compound & symmetry & method & result \\
\hline
CrO6Pd2 & C2/m, monoclinic & r²SCAN+rVV10 & cell volume 200.5 Å³; number of formula units Z 2 \\
pyrite-type OsS2 & Pa-3, cubic & LAK & unit cell volume (12 atoms) 184.8 Å³; volume per atom 15.40 Å³ \\
Nd4AsTe3 & Cmmm & r²SCAN+rVV10 & cell volume V (16 atoms) 490.6 Å³ \\
Mg2Hg2TeSe3 & Cm & DFT-PBEsol & unit cell volume 463.0 Å³; number of formula units Z 2 \\
In2LaO6Sc & R-3, rhombohedral & optPBE-vdW & volume of the conventional unit cell (hexagonal axes) 465.9 Å³; number of formula units Z 3 \\
C15 LaRu2 & Fd-3m, cubic & DFT-r2SCAN & unit cell volume (24 atoms) 454.6 Å³ \\
ordered Mg0.75Zn0.25Te & P-43m, cubic & DFT-r2SCAN & conventional cell volume 259.2 Å³; number of atoms in the cell 8 \\
Br5ClCs2Zr & I4mm, tetragonal & DFT-PBEsol & cell volume 618.3 Å³; number of atoms in the cell 18 \\
AgBi2In2Ni & F222, orthorhombic & rev-vdW-DF2 & cell volume 547.4 Å³; number of atoms in the cell 24 \\
AuGaSnS4 & I-4 & DFT-r2SCAN & volume of the unit cell (Z = 2) 332.2 Å³; volume per atom 23.73 Å³ \\
Ni2O(PO4) & I41/amd & DFT-r2SCAN & unit cell volume (32 atoms) 329.3 Å³; volume per atom 10.29 Å³ \\
PdV5 & Cmmm, orthorhombic & optB86b-vdW & volume of the conventional unit cell 160.6 Å³; number of formula units Z 2 \\
CaGa3Ni & Pm-3m, cubic & DFT-r2SCAN & volume of the unit cell (5 atoms) 94.85 Å³ \\
As2CuSmZn & P3m1, trigonal & r²SCAN+U & volume of the unit cell (Z = 1) 100.6 Å³ \\
Al4CN2O & Pmn2_1, orthorhombic & DFT-r2SCAN & conventional cell volume 171.7 Å³; number of atoms in the cell 16; volume per atom 10.73 Å³ \\
Ir2TiWY & I-4m2, tetragonal & DFT-PBEsol & cell volume V 189.5 Å³; number of formula units Z 2 \\